{"formula": "Ba₂CuScO₄", "sg": "P4/mmm, #123", "xc": "AMSET without the carriers' screening of phonons (r²SCAN's bands fitted to HSE06's, with spin-orbit coupling)", "AMSET-calculated hole mobility μh at 300 K [cm²/(V s)]": 6, "peak thermoelectric power factor (PF) for holes calculated with AMSET at 300 K [μW/(cm K²)]": 3.6, "S (AMSET, p = 10¹⁹ cm⁻³, T = 300 K) [uV/K]": 325, "ZT_max (p-type, T = 300 K, κph assumed)": 0.10, "hole drift mobility along the second-best axis at T = 300 K from AMSET [cm²/(V s)]": 5, "polar optical phonon scattering rate of holes in the pure crystal at 300 K [per ps]": 167.1}
{"formula": "SrSc2In9", "sg": "P4/mmm", "xc": "r²SCAN", "lightness (L*)": 87, "CIELAB a*": 0.00, "b* coordinate in CIELAB colour space": 6, "C*": 6}
{"formula": "Sr₄SnN₄", "sg": "P1̄, #2", "xc": "r²SCAN", "band gap pressure coefficient [meV/GPa]": 18.9, "calculated volume deformation potential of the band gap aV [eV]": -1.39, "calculated logarithmic volume derivative of the minimum direct bandgap [eV]": -1.52, "hydrostatic bulk modulus [GPa]": 73.6}
{"formula": "NbV₄W", "sg": "F4̄3m, #216", "xc": "r²SCAN", "zz component of the Nb electric-field-gradient tensor in its principal axis system [×10²¹ V/m²]": 0.00, "zz component of the V electric-field-gradient tensor in its principal axis system [×10²¹ V/m²]": 3.02, "V quadrupolar asymmetry parameter ηQ": 0.00, "magnitude of CQ(V) [MHz]": 3.79, "highest pure quadrupole resonance frequency of vanadium [MHz]": 0.813, "zz component of the W electric-field-gradient tensor in its principal axis system [×10²¹ V/m²]": 0.00}
{"formula": "InAl₃P₂As₂", "sg": "P4̄m2, #115", "case": "neutral Al vacancy (next to 4 P), 32-atom supercell, elemental reference states", "xc": "HSE06", "remark": "doubtful: it includes the strain energy of another functional's geometry", "energy of formation [eV]": 5.7}
{"formula": "Ca₂Pt₂Si", "sg": "C2/c, #15", "xc": "r²SCAN+rVV10", "formation enthalpy [eV atom⁻¹]": -1.1}
{"formula": "bixbyite indium oxide", "case": "complex of Ge incorporated on the In sublattice and F incorporated on the O sublattice", "xc": "HSE06", "binding energy of the complex (energy released on pairing) for Fermi level at the host's own trapped hole's level [eV]": -0.23, "binding energy of the complex (energy released on pairing) for EF = Ev + Eg/2 [eV]": -0.23, "binding energy of the complex (energy released on pairing) for n-type limit, EF = Ec [eV]": -0.23, "binding energy of the complex (energy released on pairing) for neutral defects [eV]": -0.23}
{"formula": "Ba₂W₃O₁₀", "sg": "C2/m, #12", "case": "(100) surface plane, terminated by a half-occupied layer of O over O, from the bulk band edges", "xc": "HSE06", "CBM depth below vacuum [eV]": 3.3}
{"formula": "Zr₃NiRhIrAl₃", "sg": "P6̄, #174", "xc": "r²SCAN", "V/N [Å3/atom]": 17}
{"formula": "LuAg₄", "sg": "I4/m, #87", "xc": "r²SCAN", "Im ε_inter at ħω = 0.5 eV": 15, "Im ε_inter at ħω = 0.75 eV": 10, "Im ε_inter at ħω = 1 eV": 11, "Im ε_inter at ħω = 1.25 eV": 28, "Im ε_inter at ħω = 1.5 eV": 43, "Im ε_inter at ħω = 2 eV": 23}
{"formula": "BaSr₈Ca₃", "sg": "P3̄1m, #162", "xc": "r²SCAN", "ρλ product along the least favorable axis [×10⁻¹⁶ Ω m²]": 56.0, "transport spin polarization Pt [%]": 35}
{"formula": "ordered Hf₀.₂Zr₀.₆Ti₀.₂", "sg": "Cmcm, #63", "xc": "r²SCAN", "remark": "metallic, and in good metals electrons carry most of the heat", "Pugh's ratio B/G": 2.32, "longitudinal wave speed cL [km/s]": 4.58, "shear sound velocity [km/s]": 2.39, "mean acoustic wave velocity [km/s]": 2.68, "Debye temperature (ΘD) [K]": 285, "theoretical minimum κL [W m-1 K-1]": 0.67}
{"formula": "Cu₂InBSe₄", "sg": "Aem2, #39", "xc": "WC", "remark": "doubtful: it includes the strain energy of another functional's geometry", "energy relative to the ordered I4̄ structure [meV per atom]": 29.00}
{"formula": "O-Al-Mg glass (28.6 at.% Al and 14.3 at.% Mg, balance O)", "xc": "r²SCAN+rVV10", "remark": "a learned potential made the glass", "Cahill-Watson-Pohl minimum thermal conductivity at T = 300 K [W m-1 K-1]": 1.4, "Cahill–Pohl κ_min(T → ∞) [W m-1 K-1]": 1.8, "longitudinal sound velocity vl [km/s]": 7.74, "transverse sound velocity [km/s]": 4.27}
{"formula": "Mg₂NiRhSb₂", "sg": "Ibam, #72", "xc": "r²SCAN", "Im ε_inter at ħω = 0.5 eV": 47, "Im ε_inter at ħω = 0.75 eV": 27, "Im ε_inter at ħω = 1 eV": 22, "Im ε_inter at ħω = 1.25 eV": 16, "Im ε_inter at ħω = 1.5 eV": 9.9, "Im ε_inter at ħω = 2 eV": 8.4}
{"formula": "Ag₂ScTi₂S₆", "sg": "P3̄1m, #162", "xc": "r²SCAN", "antiferromagnetic ordering temperature [K]": 76, "mean-field critical temperature [K]": 124, "TCW [K]": 109, "bandwidth of spin-wave excitations [meV]": 295}
{"formula": "V3PdCu", "sg": "I4mm", "xc": "optB86b-vdW", "DOS within ~0.2 eV of EF [states/eV per atom]": 0.925}
{"formula": "C12H24Br2FeN24O6", "sg": "P-1", "xc": "r²SCAN+rVV10", "elastic tensor component C44 [GPa]": 10.8, "elastic tensor component C55 [GPa]": 11.5, "elastic tensor component C66 [GPa]": 18.8, "elastic tensor component C14 [GPa]": -3.1, "elastic tensor component C15 [GPa]": -4.0, "elastic tensor component C16 [GPa]": 10.6}
{"formula": "Hf4NiGe", "sg": "I422", "xc": "r²SCAN", "mean atoms-in-molecules (AIM) charge on Hf [e]": 0.80, "mean atoms-in-molecules (AIM) charge on Ni [e]": -1.46, "mean atoms-in-molecules (AIM) charge on Ge [e]": -1.74}
{"formula": "Cs₁₁Tl₆Cl₂₉", "sg": "C2/m, #12", "xc": "r²SCAN+rVV10", "me*[010] [m0]": 0.47, "electron effective mass along the c axis [m0]": 0.60}
{"formula": "BiAl₃Te₆", "sg": "C2, #5", "xc": "r²SCAN+rVV10", "V/N [Å3/atom]": 34}
{"formula": "RhSn₂", "sg": "I4/mcm, #140", "case": "(101) surface plane, film 4.2 angstroms in thickness", "xc": "r²SCAN+SOC", "work function φ [eV]": 4.6}
{"formula": "yavapaiite-type BaGe(PO₄)₂", "case": "n-type carriers", "xc": "HSE06 + SOC", "thermopower S with 1e+18 carriers/cm³ at 600 K [uV/K]": -542, "thermopower S with 1e+19 carriers/cm³ at 600 K [uV/K]": -346, "thermopower S with 1e+20 carriers/cm³ at 600 K [uV/K]": -176, "thermopower S with 1e+21 carriers/cm³ at 600 K [uV/K]": -88}
{"formula": "CuScSeS", "sg": "C2/m", "case": "holes", "xc": "HSE06 + SOC", "thermopower S with 1e+18 carriers/cm³ at 900 K [uV/K]": 622, "thermopower S with 1e+19 carriers/cm³ at 900 K [uV/K]": 426, "thermopower S with 1e+20 carriers/cm³ at 900 K [uV/K]": 251, "thermopower S with 1e+21 carriers/cm³ at 900 K [uV/K]": 130}
{"formula": "La₄Sb₂N₂S", "sg": "C2/m, #12", "xc": "r²SCAN+rVV10", "compression modulus [GPa]": 40}
{"formula": "ScTi2Sn", "sg": "Cmcm", "xc": "r²SCAN", "R(450 nm) [%]": 54, "R(550 nm) [%]": 55, "R(633 nm) [%]": 56, "R(650 nm) [%]": 56}
{"formula": "Y₂SSe₂", "sg": "Immm, #71", "case": "(010) surface plane, film 11.2 angstroms in thickness", "xc": "WC", "valence band maximum below the vacuum level [eV]": 5.5}
{"formula": "FrPbAs", "sg": "R3m, #160", "xc": "r²SCAN+rVV10", "energy offset between the first and second valence bands [eV]": 0.71}
{"formula": "Cd₄TeSeS₂", "sg": "I4̄2m, #121", "case": "S vacancy, under the most favorable growth conditions for the defect", "xc": "r²SCAN+rVV10 with HSE06 band edges", "remark": "further charges may be stable", "formation energy ΔEf with the Fermi level at the center of the bandgap [eV]": 0.99}
{"formula": "La₅InS₈", "sg": "I4̄, #82", "xc": "r²SCAN", "remark": "signs depend on the cell's orientation", "r63 (electronic contribution) [pm/V]": -0.70, "r51 (electronic contribution) [pm/V]": -0.29, "r41 (electronic contribution) [pm/V]": -0.72, "r13 (electronic contribution) [pm/V]": -0.28}
{"formula": "AgYTe₂(100) (P4̄2₁m) covered by V₃Ge(100) (Pm3̄n)", "xc": "r²SCAN+rVV10", "shortest interatomic distance across the interface [angstrom]": 2.61, "interface dipole [eV]": -1.19}
{"formula": "K₂NaCdF₆", "sg": "P2₁/c, #14", "xc": "HSE06", "calculated electronic band gap [eV]": 0.4}